Simulation summary

Li4Sr3Sb4 (Immm) by r2SCAN+SOC (remark: The undoped crystal's own electrons and holes change the coefficient by 10 μV/K or more up to 10²⁰ per cm³ at 300 K, up to 10²¹ at 600 K and up to 10²¹ at 900 K, and the second set's often at heavier doping and lower temperature too. Those values, of which some even have their sign reversed, hang on the overlap, and on giving electrons and holes the same relaxation time. r2SCAN can close a real gap. HSE06 gives these bands no gap) -> undoped conductivity over relaxation time (c, 300 K) 5.4 ×10¹⁸ per Ω m s, undoped conductivity over relaxation time (c, 600 K) 5.4 ×10¹⁸ per Ω m s, undoped conductivity over relaxation time (c, 900 K) 5.8 ×10¹⁸ per Ω m s
Sr₂NiNbO₆ (I4/m) by r2SCAN+U -> wavelength (dip in reflectance) 530 nm, reflectance (dip in reflectance) 11 %
La₃Cu₂In₃ (C2/m) by DFT (r2SCAN) -> bulk modulus 54 GPa
Ra(BF₄)₂ (C2/m) by DFT (r2SCAN) -> energy above hull 0.0 meV/atom, cohesive energy 5.39 eV/atom, density 4.55 g/cm³, formation energy with spin-orbit coupling -3.488 eV/atom
a-Si₀.₇₂Al₀.₂₈O₁.₈₆ by r2SCAN+rVV10 (remark: a learned potential made the glass) -> Cahill-Pohl minimum thermal conductivity at 300 K 1.1 W/(m K), Cahill-Pohl minimum thermal conductivity at high temperature 1.3 W/(m K), longitudinal speed of sound 6.01 km/s, transverse speed of sound 3.58 km/s
amorphous SiO₂/HfO₂ with a dipole layer of Y oxide by DFT (r2SCAN) (remark: a learned potential made the glass) -> added thickness 2.57 Å, energy per cation from its crystalline oxide -0.048 eV
Sc₄C₂SbSe (P6̄m2) by DFT (r2SCAN) -> field gradient Vzz (C) 0.33 ×10²¹ V/m², field gradient's asymmetry (C) 0.00, field gradient Vzz (Sb) -34.6 ×10²¹ V/m², field gradient's asymmetry (Sb) 0.00, quadrupole coupling size (Sb) 455 MHz, highest NQR line (Sb) 136 MHz
Ca₂ScZrO₆ (P2₁/c) by DFT (r2SCAN) -> quadrupole coupling size (Sc) 5.45 MHz, highest NQR line (Sc) 1.06 MHz, field gradient Vzz (Zr) 2.84 ×10²¹ V/m², field gradient's asymmetry (Zr) 0.48, quadrupole coupling size (Zr) 12.1 MHz, highest NQR line (Zr) 3.48 MHz